{"formula": "Ti3Nb2C4 (titanium niobium carbide)", "sg": "C2/m", "xc": "DFT-PBEsol", "cell volume [Å³]": 204.9, "number of formula units Z": 2}
{"formula": "CaHo2ZrN4 (calcium holmium zirconium nitride)", "sg": "I-4m2", "xc": "DFT (r2SCAN)", "unit cell volume [Å³]": 219.4, "number of atoms in the cell": 16}
{"formula": "Rb2AgC2N2", "sg": "P-1", "xc": "DFT (r2SCAN)", "cell volume [Å³]": 449.4, "number of formula units Z": 2}
{"formula": "TeAsCl", "sg": "P3m1", "xc": "BEEF-vdW", "cell volume V [Å³]": 87.76, "number of formula units Z": 1}
{"formula": "WO2 (tungsten oxide)", "sg": "Pbcn", "xc": "r²SCAN+U", "cell volume V [Å³]": 139.8, "number of formula units Z": 4}
{"formula": "w-BN", "sg": "P63mc", "xc": "GFN1-xTB (tight binding)", "unit-cell volume (Z = 2) [Å³]": 23.63}
{"formula": "Hf5Ga2C3 (hafnium gallium carbide)", "sg": "R-3m", "xc": "DFT-PBEsol", "cell volume (hexagonal axes) [Å³]": 455.7, "number of atoms in the cell": 30}
{"formula": "ZrIr7", "sg": "Fm-3m", "xc": "DFT (r2SCAN)", "conventional cell volume [Å³]": 475.9, "number of atoms in the cell": 32, "volume per atom [Å³]": 14.87}
{"formula": "PaGeS", "sg": "P4/nmm", "xc": "DFT (r2SCAN)", "unit cell volume [Å³]": 122.3, "number of atoms in the cell": 6}
{"formula": "I2Cl", "sg": "P1", "xc": "r²SCAN+D3(BJ)", "cell volume V (Z = 2) [Å³]": 238.3, "volume per atom [Å³]": 39.71}
{"formula": "VWMo4", "sg": "Cmmm", "xc": "DFT (r2SCAN)", "unit cell volume (Z = 2) [Å³]": 183.4}
{"formula": "CdGeP2", "sg": "P-4m2", "xc": "BLYP", "cell volume [Å³]": 100.3, "number of formula units Z": 1}
{"formula": "Ba-Sc-Os-Sn compound BaSc4Os2Sn", "sg": "P4mm", "xc": "r²SCAN+rVV10", "unit cell volume [Å³]": 212.0, "number of atoms in the cell": 8, "volume per atom [Å³]": 26.50}
{"formula": "SrPtTe (strontium platinum telluride)", "sg": "I41md", "xc": "DFT (r2SCAN)", "unit cell volume (12 atoms) [Å³]": 323.5, "volume per atom [Å³]": 26.96}
{"formula": "K4ZnTlP3 (potassium zinc thallium phosphide)", "sg": "P-6", "xc": "DFT (r2SCAN)", "conventional cell volume (Z = 1) [Å³]": 279.3}
{"formula": "ZnAl2TiO6 (zinc aluminum titanium oxide)", "sg": "R3", "xc": "DFT (r2SCAN)", "conventional cell volume (hexagonal axes, Z = 3) [Å³]": 278.9, "volume per atom [Å³]": 9.298}
{"formula": "ErY2CuO6 (erbium yttrium copper oxide)", "sg": "P1", "xc": "DFT (r2SCAN)", "volume of the unit cell [Å³]": 127.0, "number of formula units Z": 1}
{"formula": "laurite (RuS2)", "xc": "PBE+D3", "unit cell volume (Z = 4) [Å³]": 175.3, "volume per atom [Å³]": 14.61}
{"formula": "α-Ti2Se", "xc": "r²SCAN+rVV10", "volume of the conventional unit cell (36 atoms) [Å³]": 578.9}
{"formula": "L10 FePt", "sg": "P4/mmm", "xc": "MS2", "unit cell volume [Å³]": 27.21, "number of atoms in the cell": 2}
{"formula": "Cs-Cd-Pb compound Cs2CdPb4", "sg": "Imm2", "xc": "r²SCAN+rVV10", "conventional cell volume [Å³]": 670.3, "number of atoms in the cell": 14}
{"formula": "GeS", "sg": "R3m", "xc": "AM05", "unit cell volume (hexagonal axes) [Å³]": 116.8, "number of atoms in the cell": 6, "volume per atom [Å³]": 19.47}
{"formula": "CsSrSbBr6", "sg": "P312", "xc": "DFT (r2SCAN)", "cell volume V [Å³]": 400.2, "number of formula units Z": 1}
{"formula": "In3GaS6", "sg": "R3", "xc": "DFT-PBE", "volume of the conventional unit cell (hexagonal axes, 30 atoms) [Å³]": 654.5}